{"formula": "BaSr3Si2", "sg": "Pmc21", "case": "CB electrons", "xc": "HSE06+SOC", "maximum S²σ/τ at 600 K [×10¹⁰ W/(m K² s)]": 14, "maximum S²σ/τ at 900 K [×10¹⁰ W/(m K² s)]": 22}
{"formula": "SrBiO2I", "sg": "Cmcm", "case": "CB electrons", "xc": "r2SCAN+SOC", "maximum S²σ/τ at room temperature [×10¹⁰ W/(m K² s)]": 9.8, "maximum S²σ/τ at 600 K [×10¹⁰ W/(m K² s)]": 19, "maximum S²σ/τ at 900 K [×10¹⁰ W/(m K² s)]": 27}